Compound	Space group	System	Method	Result
zinc-blende Si0.5Ge0.5	-	(001)-plane biaxial strain: -1%	GGA-PBEsol	mean electron mass 0.26 m_e
AlFe2Ru	F-43m	compare: mixture	LDA	volume in LDA 11.62 Å³ per atom; formation energy in LDA -0.120 eV per atom; largest moment on an atom in LDA 2.28 μB